Calculated properties

* SnTa3S6 (P63/mcm): r2SCAN meta-GGA bulk modulus 70 GPa
* V4NiPd (Cmmm): r2SCAN meta-GGA lowest optical-branch frequency at the BZ center (negative for an imaginary mode) 98.57 1/cm
* HgSnSe (Cmme), (110) surface, ending in half a plane of SnSe over Hg: r2SCAN+rVV10 direction-averaged surface stress (tensile positive) 0.3 N/m
* rhombohedral lithium nitrate (R-3c, No. 167), +1% uniaxial deformation along [1-100]: SCAN (remark: doubtful) directionally averaged hole effective mass (harmonic mean) 3.623 m0
* tetragonal Ag2 K1 P1 Se4 (I-42m, No. 121): HSEsol theoretical electronic band gap 1.37 eV
* orthorhombic F2 O1 Pt1 (Pca2₁, No. 29), antisite F on the O sublattice (F(O)): HSE06 hybrid DFT E(+1/0) - E_VBM 1.23 eV, E_CBM - E(+1/0) 1.18 eV
* monoclinic Au1 Ge2 Pd1 (P2₁/m, No. 11): r2SCAN meta-GGA unscreened plasma frequency 5.40 eV, r.m.s. Fermi speed 8.26 ×10⁵ m/s, product of resistivity and mean free path 14.8 ×10⁻¹⁶ Ω m², minimum plasma frequency 4.77 eV, ω_p,max 5.95 eV, ρλ product along the best axis 12.6 ×10⁻¹⁶ Ω m²
* rhombohedral Cu1 In2 La1 Pd4 (R-3m, No. 166): r2SCAN meta-GGA unscreened Drude plasma energy 4.89 eV, minimum Drude plasma frequency over polarization directions 3.83 eV, lowest plasmon excitation energy 10.95 eV, localised surface plasmon Q factor (−ε_1/ε_2) for 633 nm light 0.68, solar absorptivity of the opaque material 32 %, daylight transmittance of a 10 nm film 38 %
* tetragonal Ge1 Mn6 Si1 (P4/mmm, No. 123): r2SCAN meta-GGA unscreened plasma frequency 1.83 eV, r.m.s. Fermi speed 1.88 ×10⁵ m/s, product of resistivity and mean free path 30.0 ×10⁻¹⁶ Ω m², minimum plasma frequency 1.76 eV, ω_p,max 1.86 eV, ρλ product along the best axis 30.0 ×10⁻¹⁶ Ω m²
* Ba₃VNbO₈ (R-3m, No. 166), randomly substituted solid solution: r2SCAN meta-GGA average volume per atom 16.6 A^3/atom
* rhombohedral gallium selenide (R-3m, No. 166): HSE06 hybrid DFT formation energy per atom -0.60 eV atom⁻¹; vs lab value: GaSe (phase not stated): formation enthalpy = -35 kcal/mol (298 K, combustion calorimetry)
* rhombohedral Ag2 Cl6 Ir1 K1 (R-3, No. 148): r2SCAN+rVV10 valence-band hole effective mass within the ab plane 2.4 m0, m*_h,∥c 9.1 m0